First-principles data

DFT (r2SCAN) gives Ge4 Nb3 Sc2 (space group P2_1/c) a volume of the conventional unit cell of 317.5 Å³ and a number of formula units Z of 2.